First-principles data

At the PBEsol+DMFT level, Cu4Ni2SiGeO10 (Cm) (+1.5% uniaxial strain along [001]) shows a largest persistent d-electron local moment in the paramagnet of 1.886 μB and a max. instantaneous d moment of 1.916 μB.

According to PBEsol+DMFT, tetragonal Ru2Ir9Co (#123) (at p = 4.5 GPa) has a largest persistent d-electron local moment in the paramagnet of 0.384 μB, a max. instantaneous d moment of 1.565 μB and a quasiparticle mass enhancement factor m*/mb of 1.137.